| Crystal | Space group | Case | Method | Remark | Result | experimental value |
|---|---|---|---|---|---|---|
| monoclinic C11H12NO5P | P2_1 | - | r²SCAN+rVV10 | - | electron band mass 4.80 m₀ | - |
| triclinic CoCr3RhO12 | P-1 | - | r²SCAN+U | - | magnetization M 0.24 Bohr magnetons per atom | - |
| monoclinic UTiI6 | C2/m | - | r²SCAN+U+rVV10 | - | calculated direct band gap 0.67 eV; calculated Eg^SOC 0.66 eV | - |
| rhombohedral cesium hexafluoroniobate (CsNbF6) | R-3 | - | r²SCAN | - | static dielectric constant 5.9 | - |
| SrV10O15 | Cmce | - | r²SCAN+U | without LO-TO splitting | highest phonon wavenumber at q = 0 (without LO–TO splitting) 661 cm-1 | - |
| La2Sb | P4/nmm | - | r²SCAN+rVV10 | - | G-modulus 31.1 GPa; Young's modulus E 78.3 GPa; Poisson ratio 0.26; crystal density 6.72 g/cm^3; bulk modulus under hydrostatic loading 53.6 GPa; AU 0.19 | La2Sb (I4/mmm): density 6.87 g/cm³ (298 K, X-ray density) |
| amorphous Ti56Ta18Si14Zr12 | - | - | r²SCAN | a learned potential made the glass; some cells are partly ordered | cv (harmonic, 500 K) 0.326 J g⁻¹ K⁻¹; cv (harmonic, 600 K) 0.329 J g⁻¹ K⁻¹ | - |
| tetragonal AgPbPuCl6 | P4_2nm | - | r²SCAN+U | - | magnitude of ms(Pu) with SOC 4.57 μ_B; total spin magnetic moment with spin-orbit coupling 4.85 μB per formula unit | - |
| trigonal Ba2IF3 | P-3m1 | - | r²SCAN shifted to the HSE06 gap + SOC | - | long-wavelength refractive index 1.77; clamped-ion dielectric permittivity ε(∞) 3.12; refractive index n (λ = 589 nm) 1.80; long-wavelength Δn 0.024; optical birefringence at 589 nm 0.025; Abbe no. 37 | - |
| triclinic CaAgW2O8 | P-1 | - | r²SCAN | - | W–O nearest-neighbor distance 1.75 Å; Ag–O nearest-neighbor distance 2.09 Å; Ca–O nearest-neighbor distance 2.29 Å | - |
| monoclinic Sc8IrAu2 | C2/m | - | r²SCAN | - | formation enthalpy -0.63 eV per atom | - |
| tetragonal YCoGa5 | P4/mmm | substitutional Ni on the Co site, 1 in 4 | LDA | doubtful: it includes the strain energy of another functional's geometry | substitution energy 0.09 eV | - |
| tetragonal CaMg30MnO32 | P4/mmm | - | r²SCAN+U | - | energy above the convex hull 21 meV atom⁻¹; crystal density 3.64 g/cm^3 | - |
| CaCl2 (100) (Pnnm) on a CsPbF3 (100) (Pm-3m) substrate | - | - | r²SCAN+rVV10 with HSE06 band edges | - | valence band offset Ev(CaCl2) − Ev(CsPbF3) -4.82 eV | - |
| orthorhombic ScUS3 | Cmcm | - | r²SCAN | may be too low, without LO-TO splitting | ω_max 370 cm-1 | - |
| rhombohedral ordered Hf0.8Zr0.2N | R-3m | - | r²SCAN | - | electron-phonon resistivity at 300 K 18.1 micro-ohm cm | - |
| rhombohedral Ta2O3(SeO4)2 | R-3m | - | r²SCAN+rVV10 | - | density of states effective mass for electrons 1.6 m₀; Nc at room temperature 5.1e+19 cm^-3; energy separation between the two lowest conduction bands 0.28 eV; mh* 3.5 m₀; hole density-of-states effective mass 18 m₀; effective density of states in the valence band at room temperature 1.9e+21 cm^-3 | - |
| film of SiO2 (01-11) (P3_221) on PbS (110) (Fm-3m) | - | - | r²SCAN+rVV10 | - | smallest cross-interface atomic separation 2.11 Å | - |
| cubic Bi2MgTe4 | Fd-3m | - | r²SCAN+rVV10 | - | volume 36.1 Å³/atom | - |
| Zr4Cu3Ga | Pmm2 | - | r²SCAN | - | formation enthalpy -0.26 eV per atom | - |
| orthorhombic Al4As2O9 | Pbam | at 300 K | r²SCAN | - | frequency below which phonons contribute 50% of κL in 100 nm grains 109 cm-1; frequency below which phonons contribute 90% of κL in 100 nm grains 353 cm-1 | - |
| monoclinic NaZnHf2F11 | C2/m | - | r²SCAN | - | calculated direct band gap 7.17 eV; calculated Eg^SOC 7.14 eV | - |
| InGaSe (In content 50%) | P-6m2 | randomly substituted solid solution | r²SCAN+rVV10 | - | alloy mixing energy E_mix 13.0 meV atom⁻¹; regular-solution interaction parameter 0.104 eV per shared site; crystal density 5.27 g/cm^3; (V − V_Vegard)/V_Vegard 0.3 % | - |
| Mo5CrGa2 | P-4m2 | - | r²SCAN | - | site-resolved magnetic moment (Cr) 1.63 μ_B | - |
| hexagonal TmRhIn | P-62m | - | r²SCAN | - | plasma energy ħω_p 3.29 eV; rms Fermi velocity ⟨v_F²⟩^(1/2) 3.89 ×10⁵ m/s; product of electrical resistivity ρ and carrier mean free path λ 19.3 ×10⁻¹⁶ Ω m²; minimum unscreened plasma frequency 2.80 eV; maximum plasma frequency 4.09 eV; ρλ product along the best axis 12.8 ×10⁻¹⁶ Ω m² | - |
| fluorite-type AuIn2 | - | - | r²SCAN | - | D(E) averaged from about 0.2 eV below to about 0.2 eV above EF 0.334 states/eV per atom; ⟨vF⟩ 11.99 10⁵ m/s; free-carrier plasma energy averaged over all directions 7.572 eV; direction-averaged ρλ 11.07 10⁻¹⁶ Ω m² | - |
| monoclinic Ge2BiSb3Se8 | Pm | - | r²SCAN+rVV10 | - | mixing enthalpy with respect to R3m GeBi2Se4 and R3m GeSb2Se4 -0.138 meV atom⁻¹ | - |
| Rh2TaSi | Cmcm | - | r²SCAN | - | average QTAIM charge of Rh -0.98 e; average QTAIM charge of Ta 1.52 e; average QTAIM charge of Si 0.45 e | - |
| monoclinic Ca2W3O8 | Cm | - | AMSET without the carriers' screening of phonons (r²SCAN's bands fitted to HSE06's, with spin-orbit coupling) | - | AMSET-calculated electron mobility μe at 600 K 1 cm²/Vs; peak n-type thermoelectric power factor S²σ at 600 K from AMSET 3.0 μW/(cm K²); thermoelectric power from AMSET for 10¹⁹ electrons/cm³ at 600 K -560 μV/K; peak n-type ZT at 600 K with an assumed lattice thermal conductivity 0.17; AMSET electron mobility along the second-best axis at 600 K 0.0 cm²/Vs; polar optical phonon scattering rate of electrons in the pure crystal at 600 K 334.0 per ps | - |
| monoclinic CaZn3Ge2 | C2/m | - | r²SCAN | - | G-modulus 22.3 GPa; Young's modulus E 60.1 GPa; Poisson ratio 0.34; crystal density 5.66 g/cm^3; bulk modulus under hydrostatic loading 63.9 GPa; AU 2.0 | - |
| Fe2CoSi | P4mm | - | r²SCAN | - | lightness (L*) 79; redness (a*) 1; b* value 1; CIELAB chroma 1 | - |
| Zn3O(SO4)2 | P21/m | Li on Zn's site, site 2e at 0.37 0.25 0.26, in the growth that favours it most | r²SCAN with HSE06 band edges | further charges may be stable | defect formation energy at the valence band maximum (q = 0) 1.61 eV; defect formation energy at the valence band maximum (q = -1) 2.93 eV | - |